Calculated properties

At the r²SCAN level, intermetallic La5InGa4 in P4/mmm, #123 shows a unit cell volume of 276.2 Å³ and a number of atoms in the cell of 10. At the r²SCAN+rVV10 level, K4CeU3S8 in R-3m shows a unit cell volume (hexagonal axes, 48 atoms) of 1302 Å³. At the GGA-PBE level, ruthenium cobalt titanium silicide (RuCoTiSi6) in I4mm, #107 shows a unit cell volume (Z = 2) of 264.8 Å³. At the PET-OMat-S (machine-learned potential) level, intermetallic Y3Ru4Bi in C2/m, #12 shows a unit cell volume of 308.8 Å³ and a number of atoms in the cell of 16. At the GGA-PBEsol level, mercury cadmium zinc telluride (HgCd3ZnTe5) in R3m, #160 shows a volume of the conventional unit cell (hexagonal axes) of 989.0 Å³ and a number of formula units Z of 3. According to r²SCAN+SOC, Sr2Zn4InGaGe2 in Amm2 has a cell volume of 420.0 Å³ and a number of formula units Z of 2. At the r²SCAN level, intermetallic ScPd15Cu4 in P4/mmm, #123 shows a unit cell volume of 289.0 Å³ and a number of atoms in the cell of 20. At the r²SCAN+rVV10 level, Ge9Se16F4 in I-4 shows a cell volume (58 atoms) of 1560 Å³. At the r²SCAN level, C15 ZrCo2 shows a unit cell volume (Z = 8) of 320.1 Å³ and a volume per atom of 13.34 Å³. According to SCAN+rVV10, manganese nickel palladium sulfide (MnNiPdS6) in P312, #149 (remark: not the ground state) has a conventional cell volume of 162.7 Å³ and a number of atoms in the cell of 9. At the r²SCAN+D4 level, CuSbCl4 in I41/a, #88 shows a cell volume of 534.0 Å³, a number of atoms in the cell of 24 and a volume per atom of 22.25 Å³. According to GGA-PBEsol, BaCu2SiS4 in I-42m has a volume of the conventional unit cell (Z = 2) of 321.2 Å³. According to r²SCAN+rVV10, barium strontium magnesium arsenide (BaSrMgAs2) in Cmc21, #36 has a unit-cell volume of 602.8 Å³, a number of formula units Z of 4 and a volume per atom of 30.14 Å³. According to r²SCAN, scandium cobalt boride (ScCoB4) in Pbam, #55 has a unit cell volume of 205.4 Å³ and a number of atoms in the cell of 24. According to GGA-PBEsol, Ir4GeSi3 in R3, #146 has a conventional cell volume (hexagonal axes, 24 atoms) of 324.5 Å³. According to GGA-PBEsol, Ag5AuSn2 in Pm has a volume of the conventional unit cell (8 atoms) of 145.7 Å³.